Simulation summary

We ran r²SCAN on Y6PtZn5 in Cmmm and found that its energy above hull (E_hull) is 4 meV atom⁻¹, its energy of cohesion is 3.70 eV/atom, its DOS(EF) is 0.69 per eV per atom, its bare electronic specific heat coefficient γ is 19.7 mJ/(mol K²), its ρ_calc is 6.56 g cm⁻³ and its DFT+SOC formation energy is -0.548 eV/atom.